We ran DFT-r2SCAN on potassium aurate (Pmmm, #47) and found that its electron Frohlich coupling is 2.38, its electron polaron binding is 89 meV, its electron polaron mass is 1.4 m_e, its hole Frohlich coupling is 3.28, its hole polaron binding is 127 meV and its hole polaron mass is 3.5 m_e. When the TbNiAl2 (010) surface (Cmcm, #63) (Tb termination above 2 Al) is calculated with DFT-r2SCAN, the outer atoms move out from slab middle (Tb) is -0.18 Å.